Calculated properties

According to r2SCAN, Ni2Pt6Au (C2/m, No. 12) has a modulus of the Ni atomic spin moment with SO coupling of 1.18 Bohr magnetons.
According to r2SCAN, Cu2PtSi (Imm2, No. 44) has an average Bader charge of Cu of 0.21 e, an average Bader charge of Pt of -0.97 e and an average Bader charge of Si of 0.56 e.